Computed values

HSE06 run on TlAsTeO₆ [P312, No. 149] finished: calculated energy gap = 3.23 eV
r2SCAN run on NiRhP [P6̄2m, No. 189] finished: bare Drude plasma energy = 3.02 eV, minimum principal-axis bare plasma energy ħω_p,min = 2.90 eV, opaque-surface solar absorptance α_sol = 47 %, luminous transmittance of a 10 nm thick film = 23 %, mean imaginary dielectric constant ε₂ due to interband transitions at wavelengths of 800 to 2500 nm = 27
r2SCAN run on AlB2-type ScB₂ [P6/mmm, No. 191] finished: mean Bader charge on scandium atoms = 1.60 e, mean Bader charge on boron atoms = -0.80 e
r2SCAN run on La₂Ni₄BiAs₃ [P4̄m2, No. 115] finished: mean Bader atomic volume of lanthanum = 21.1 Å3, mean Bader atomic volume of nickel = 14.0 Å3, mean Bader atomic volume of bismuth = 22.8 Å3, mean Bader atomic volume of arsenic = 20.6 Å3